Ba6Sn2N (space group P21/c) was studied in DFT (r2SCAN), where its m*_DOS (electrons) equals 0.33 mₑ, its effective conduction band density of states (300 K) equals 4.7e+18 per cm³, its spacing of the two lowest conduction bands in the spin channel of the CBM equals 0.01 eV, its hole eff. mass equals 0.31 mₑ and its hole DOS effective mass equals 0.32 mₑ. MgGa2SiN4 (space group I-42m) was studied in DFT (r2SCAN), where its m*_DOS (electrons) equals 0.28 mₑ, its effective conduction band density of states (300 K) equals 3.7e+18 per cm³, its energy separation to the next conduction band equals 0.56 eV, its hole eff. mass equals 1.2 mₑ, its hole DOS effective mass equals 1.9 mₑ and its 300 K effective density of valence-band states NV equals 6.6e+19 per cm³.